PBEsol run on monoclinic CTaV [P21/m] finished: unit cell volume (6 atoms) = 73.44 Å³